Calculated properties

At the DSH level, tetragonal GdAgOSe (space group P4/nmm, No. 129) (constrained to the LaAgOSe lattice) shows a calculated band gap of 2.0 eV.